N5 O2 Zr5 in C2/m, #12, neutral nitrogen vacancy defect (4-fold site), 36 atoms per supercell
functional: PBEsol
density of states N(E) averaged over approximately E_F ± 0.4 eV: 0.174 states/eV per atom

Y-Ag-Al compound YAgAl2 in C2/m, #12, neutral yttrium vacancy defect (20-fold site), 36 atoms per supercell
functional: r2SCAN
density of states N(E) averaged over approximately E_F ± 0.4 eV: 0.504 states/eV per atom

V-W-Cr compound VWCr2 in P4/mmm, #123
functional: r2SCAN-L
density of states N(E) averaged over approximately E_F ± 0.4 eV: 0.641 states/eV per atom

Ta10Ge5Si in F222, neutral Ta vacancy (11-fold site), 32-atom cell
functional: PBEsol
density of states N(E) averaged over approximately E_F ± 0.4 eV: 0.362 states/eV per atom